1. LiCa$_{3}$AlAs$_{2}$Se$_{2}$ in P2/m: an optimally tuned hybrid (PBE-based) tuned short-range exact-exchange mixing parameter 30.9 %, mean-square spread of the Wannier orbital chosen for optimal tuning 3.09 Å²
2. sodium bismuth selenide (NaBiSe$_{2}$) in R-3m: an optimally tuned hybrid (PBE-based) tuned short-range exact-exchange mixing parameter 24.6 %, mean-square spread of the Wannier orbital chosen for optimal tuning 3.62 Å²
3. Li2Ta4O11 in R-3c: an optimally tuned hybrid (PBE-based) tuned short-range exact-exchange mixing parameter 26.0 %, mean-square spread of the Wannier orbital chosen for optimal tuning 1.09 Å²
4. Cu$_{3}$POSe$_{3}$ in Cm: an optimally tuned hybrid (PBE-based) tuned short-range exact-exchange mixing parameter 27.1 %, mean-square spread of the Wannier orbital chosen for optimal tuning 2.93 Å²